First-principles data

HgZnSe₂ [P3m1, #156], +1% biaxial strain in the (0001) plane, other dimensions held by r2SCAN meta-GGA => average distance from each atom to its closest neighbor 2.536 Å, minimum first-shell distance around Zn 2.447 Å, longest Zn–neighbour distance in the first coordination sphere 2.543 Å